First-principles data

Within r²SCAN, SrRu2O8 (R-3) is found to have a largest atomic magnetic moment of 0.40 Bohr magnetons, a magnetisation μ0M of 0.13 T, an absolute value of the spin polarization at EF of 100 % and an energy gain of the FM state over the most stable alternative spin configuration of 10 meV per magnetic atom. Within r2SCAN+U, monoclinic Sr3YCo2O8 (Pm, #6) is found to have an occupation n_4d per Y atom of 1.2, a barycentre of the filled part of the Y 4d band referenced to the Fermi energy of -2.85 eV, an occupation n_3d per Co atom of 7.0, a barycentre of the filled part of the Co 3d band referenced to the Fermi energy of -3.79 eV, an occupation n_2p per O atom of 5.1 and a barycentre of the filled part of the O 2p band referenced to the Fermi energy of -2.59 eV. monoclinic NpPuO5 (C2/c, #15) was studied in r2SCAN+U, where its dNN(Np–O) equals 1.86 Å and its dNN(Pu–O) equals 1.96 Å. Within r2SCAN+U, monoclinic Ca2CoZrO6 (P21/c, #14) is found to have a square root of the a-axis mean-square displacement of Zr at 298 K of 0.058 Å, a r.m.s. amplitude of vibration of zirconium parallel to the b axis at 298 K of 0.057 Å, a u_rms,∥c(Zr, 298 K) of 0.058 Å, a square root of the a-axis mean-square displacement of O at 298 K of 0.078 Å, a r.m.s. amplitude of vibration of oxygen parallel to the b axis at 298 K of 0.079 Å and a u_rms,∥c(O, 298 K) of 0.079 Å.